{"formula": "Ca7SeBr12", "sg": "R-3, rhombohedral", "xc": "HSE06", "calculated smallest valence-to-conduction band separation at the same k-point [eV]": 5.45, "calculated band gap including spin-orbit coupling [eV]": 5.22, "calculated lowest direct bandgap including spin-orbit interaction [eV]": 5.35}
{"formula": "ordered In0.5Al0.5Sb", "sg": "R3m, rhombohedral", "case": "antisite indium on the aluminum sublattice (In_Al), at the allowed chemical potentials that minimize its formation energy", "xc": "r2SCAN+rVV10 with HSE06 band edges", "defect formation energy ΔH_D,q (q = 0, E_F = E_V) [eV]": -0.10}
{"formula": "R-3m RbSmO2(0001) on F-43m InP(100)", "xc": "r2SCAN+rVV10", "work of separation (WoS) [J/m^2]": 0.305, "shortest interatomic distance across the interface [Å]": 3.53, "interface dipole potential [eV]": -2.08}
{"formula": "amorphous C95H5 at 3.457 g/cm³", "xc": "r2SCAN+rVV10", "remark": "a learned potential made the glass; the glass is under strong stress", "harmonic c_V at 500 K [J/(g K)]": 1.15, "harmonic c_V at 600 K [J/(g K)]": 1.36}
{"formula": "ReP2H8Br6", "sg": "Fm-3m, cubic", "xc": "r2SCAN+rVV10", "energy above the convex hull [meV atom⁻¹]": 0.0, "E_coh [eV/atom]": 2.81, "theoretical density [g cm⁻³]": 3.83, "formation energy per atom including spin-orbit coupling [eV/atom]": -0.292}
{"formula": "non-crystalline Hf0.1818Si0.1818N0.1818O0.4545", "case": "osmium on the hafnium site (Os_Hf)", "xc": "HSE06", "remark": "this method missed its lab check in oxides; a learned potential made the glass; often inside a band", "trap level σ over sites (vertical transition +1 → +2, energies from E_v) [eV]": 0.39}
{"formula": "non-crystalline Zn0.75Sn0.2In0.05O1.225", "xc": "r2SCAN+rVV10", "remark": "a learned potential made the glass; this method failed its lab check; its conductivities tend to be low", "AF thermal conductivity at 100 K [W/(m K)]": 0.457, "AF thermal conductivity at 150 K [W/(m K)]": 0.587, "AF thermal conductivity at 200 K [W/(m K)]": 0.675, "AF thermal conductivity at 250 K [W/(m K)]": 0.734, "AF thermal conductivity at 400 K [W/(m K)]": 0.823, "AF thermal conductivity at 500 K [W/(m K)]": 0.849}
{"formula": "CsTiSe2", "sg": "C2/c", "xc": "HSE06", "largest local magnetic moment (spin contribution) [μB]": 0.900}